- L12 Ni3Ge (space group Pm-3m): PBEsol+DMFT electronic heat capacity coefficient γ 7.876 mJ/(mol K²)
- iron thiochromite (FeCr2S4) (space group C2/m), at p = 6 GPa: PBEsol+DMFT electronic heat capacity coefficient γ 16.415 mJ/(mol K²)